| Formula | Space group | Functional | Result |
|---|---|---|---|
| Au2In3 | P63/mmc | r2SCAN | unscreened plasma energy of free electrons 6.41 eV; least unscreened plasma energy over polarisations 5.34 eV; lowest plasmon 10.08 eV; plasmonic quality −ε1/ε2 at 633 nm 0.73; sunlight absorbed by an opaque piece 23 %; daylight through a 10 nm film 16 % |
| Ti3MoAl | Cmcm, orthorhombic | r2SCAN | unscreened plasma energy of free electrons 2.49 eV; least unscreened plasma energy over polarisations 2.26 eV; lowest plasmon 17.70 eV; plasmonic quality −ε1/ε2 at 633 nm 0.07; sunlight absorbed by an opaque piece 39 %; daylight through a 10 nm film 18 % |
| La2Pt7 | R-3m, rhombohedral | r2SCAN | unscreened plasma energy of free electrons 2.54 eV; least unscreened plasma energy over polarisations 2.38 eV; plasmonic quality −ε1/ε2 at 633 nm 0.16; sunlight absorbed by an opaque piece 39 %; daylight through a 10 nm film 19 %; width of hyperbolic range 0.00 eV |
| Ca2Pt4Sn3Sb | P-4m2, tetragonal | r2SCAN | unscreened plasma energy of free electrons 4.55 eV; least unscreened plasma energy over polarisations 2.17 eV; lowest plasmon 11.94 eV; plasmonic quality −ε1/ε2 at 633 nm 0.58; sunlight absorbed by an opaque piece 36 %; daylight through a 10 nm film 37 % |
| Nb6RuPd | I4/mmm, tetragonal | r2SCAN | unscreened plasma energy of free electrons 4.23 eV; least unscreened plasma energy over polarisations 3.43 eV; lowest plasmon 11.42 eV; plasmonic quality −ε1/ε2 at 633 nm 0.37; sunlight absorbed by an opaque piece 31 %; daylight through a 10 nm film 14 % |
| Pd3Sn2S2 | I2_13, cubic | r2SCAN | unscreened plasma energy of free electrons 2.07 eV; lowest plasmon 13.71 eV; plasmonic quality −ε1/ε2 at 633 nm 0.05; sunlight absorbed by an opaque piece 45 %; daylight through a 10 nm film 36 %; mean interband ε2 from 800 to 2500 nm 40 |
| Sr5Au4Ge | P4/mmm | r2SCAN | unscreened plasma energy of free electrons 4.62 eV; least unscreened plasma energy over polarisations 3.09 eV; lowest plasmon 10.92 eV; plasmonic quality −ε1/ε2 at 633 nm 0.95; sunlight absorbed by an opaque piece 37 %; daylight through a 10 nm film 59 % |
| YGa2Al2 | I4/mmm, tetragonal | r2SCAN | unscreened plasma energy of free electrons 5.75 eV; least unscreened plasma energy over polarisations 5.36 eV; lowest plasmon 14.32 eV; plasmonic quality −ε1/ε2 at 633 nm 0.21; sunlight absorbed by an opaque piece 36 %; daylight through a 10 nm film 19 % |
| V3C2 | R-3c, rhombohedral | r2SCAN | unscreened plasma energy of free electrons 3.63 eV; least unscreened plasma energy over polarisations 2.85 eV; lowest plasmon 12.88 eV; plasmonic quality −ε1/ε2 at 633 nm 0.02; sunlight absorbed by an opaque piece 41 %; daylight through a 10 nm film 21 % |
| YIrSn2 | Cmcm | r2SCAN | unscreened plasma energy of free electrons 3.56 eV; least unscreened plasma energy over polarisations 3.22 eV; lowest plasmon 15.62 eV; sunlight absorbed by an opaque piece 48 %; daylight through a 10 nm film 26 %; width of hyperbolic range 0.00 eV |
| Ni2Zn2Ga | C2/m, monoclinic | r2SCAN | unscreened plasma energy of free electrons 6.28 eV; least unscreened plasma energy over polarisations 4.63 eV; lowest plasmon 15.11 eV; plasmonic quality −ε1/ε2 at 633 nm 0.21; sunlight absorbed by an opaque piece 41 %; daylight through a 10 nm film 37 % |
| Y3Mg3CuGe2 | P-62m | r2SCAN | unscreened plasma energy of free electrons 1.51 eV; least unscreened plasma energy over polarisations 1.07 eV; lowest plasmon 14.18 eV; sunlight absorbed by an opaque piece 46 %; daylight through a 10 nm film 19 %; width of hyperbolic range 0.29 eV |